Formula	Space group	Method	Reflectance (450 nm) [%]	Reflectance (550 nm) [%]	Reflectance (633 nm) [%]	Reflectance (650 nm) [%]
SnPt9Ti2	P4/mmm	r2SCAN	64	63	59	58
Sn4CuSr	P2_1/m	r2SCAN	69	69	70	70
Pd2Mg3Y2	C2/m	r2SCAN	53	59	67	68
ordered BaCu2Sn0.5Ge1.5	P-4m2	r2SCAN	35	43	53	54
Sr4NTe2	I4/mmm	r2SCAN+rVV10	18	13	8	7
GaPt3Pd	Cmcm	r2SCAN	60	63	65	66
RuTi2S4	C2/m	r2SCAN	36	40	42	42
Am2YO6	Immm	r2SCAN	15	11	16	16
Au5Sc3	P4/mmm	r2SCAN	44	48	43	43
Cr2MnSbO8	Cmmm	r2SCAN+U	23	20	18	17
Ag4SrAs2	P4_2/mnm	r2SCAN	46	52	46	45
NiNbY	Pmmn	r2SCAN	52	58	60	61
InRh3Y2	P-3m1	r2SCAN	40	43	54	55
In2Rh3Sb	Cmcm	r2SCAN	50	58	59	59
TlSrC2O6	C2/c	r2SCAN	11	5	11	11
AuNi2Y3	P4/mmm	r2SCAN	38	41	45	47
RhFe3O	Pm-3m	r2SCAN	64	52	55	55
Ga5Mn2Zr	I4/mmm	r2SCAN	54	57	57	57
Rh5Mg2Si2As	P4/mbm	r2SCAN	53	56	54	54
BaCu2Sn2	C2/m	r2SCAN	47	51	46	45
In2Zn2Mg2Sr	R-3m	r2SCAN	62	62	59	58
Bi2Pd9La	P4/mmm	r2SCAN	55	58	60	60
Rh5PtGa4	P4/mmm	r2SCAN	51	53	55	55
ordered Mg0.75Zn0.25	Cmcm	r2SCAN	87	87	86	85